Q: What does r2SCAN give for ordered GeS<sub>0.25</sub>Te<sub>0.75</sub> (R-3m)?
A: The cell volume V (hexagonal axes) is 594.6 Å³ and the number of atoms in the cell is 24.

Task: estimate the HSE06 result for Pb<sub>2</sub>Cd<sub>3</sub>S<sub>3</sub>Te<sub>2</sub> (R3m).
Answer: cell volume V (hexagonal axes) 983.7 Å³, number of atoms in the cell 30 and volume per atom 32.79 Å³

Task: estimate the PET-MAD-S 1.6 (machine-learned potential) result for La<sub>2</sub>PdPt<sub>3</sub>Ga<sub>3</sub>Al<sub>3</sub> (P3m1).
Answer: cell volume 221.8 Å³, number of formula units Z 1 and volume per atom 18.48 Å³

Task: estimate the r2SCAN+rVV10 result for the lanthanum cobalt lead silicide LaCo<sub>2</sub>PbSi (I4mm).
Answer: unit-cell volume 186.2 Å³ and number of atoms in the cell 10

Q: What does r2SCAN give for intermetallic BaMg<sub>2</sub>Rh (Cmcm)?
A: The unit cell volume (16 atoms) is 421.4 Å³ and the volume per atom is 26.34 Å³.

Q: What does PBEsol give for the magnesium copper boride MgCu<sub>3</sub>B (Amm2)?
A: The unit-cell volume is 122.5 Å³ and the number of formula units Z is 2.

Task: estimate the r2SCAN+rVV10 result for the rubidium zinc plutonium selenide RbZnPuSe<sub>3</sub> (Cmcm).
Answer: volume of the conventional unit cell (24 atoms) 698.2 Å³

Q: What does r2SCAN+U give for Mn<sub>16</sub>TiSi<sub>15</sub>O<sub>48</sub> (P1)?
A: The volume of the conventional unit cell (80 atoms) is 923.2 Å³.